{"compound": "Be₂GeN₄Si", "space_group": "Pc, #7", "method": "the study of doping limits (r2SCAN, against HSE06's band edges)", "p-type dopability limit above the valence band edge [eV]": 1.34, "n-type dopability limit below the conduction-band minimum (CBM) [eV]": 2.67}